First-principles data

crystal; space group; functional; result
orthorhombic Hg3Se2Te; Imm2, #44; PBEsol; "conventional cell volume (Z = 2) 369.5 Å³; volume per atom 30.79 Å³"
monoclinic ZnSn2O3; P21/m, #11; r²SCAN+D3(BJ); conventional cell volume (Z = 2) 204.7 Å³
hexagonal Pt5Li; P6/mmm, #191; r2SCAN; "conventional cell volume (Z = 1) 105.1 Å³; volume per atom 17.51 Å³"
orthorhombic ordered RbCl0.75Br0.25; Pmmm, #47; LDA; conventional cell volume (8 atoms) 226.2 Å³
tetragonal TcLaSi; P4/nmm, #129; r2SCAN; "conventional cell volume (6 atoms) 131.9 Å³; volume per atom 21.98 Å³"
Be3HgTeS3; R3m; HSE06; "conventional cell volume (hexagonal axes) 452.9 Å³; number of formula units Z 3"
orthorhombic VTiO4; Cmmm, #65; r²SCAN+U; "conventional cell volume 121.6 Å³; number of atoms in the cell 12; volume per atom 10.13 Å³"
trigonal cadmium metaarsenate; P-31m, #162; r²SCAN+rVV10; conventional cell volume (9 atoms) 98.64 Å³
monoclinic Mn4Sc4Si3Ge; Pm, #6; PBEsol; "conventional cell volume 180.5 Å³; number of atoms in the cell 12"
triclinic SnFe2CdAg4O8; P1, #1; r2SCAN; "conventional cell volume 238.9 Å³; number of formula units Z 1"
rhombohedral InYN2; R-3m, #166; PBEsol; conventional cell volume (hexagonal axes, Z = 3) 160.5 Å³
hexagonal RhGdSi; P-6m2, #187; PBE; "conventional cell volume 59.52 Å³; number of atoms in the cell 3"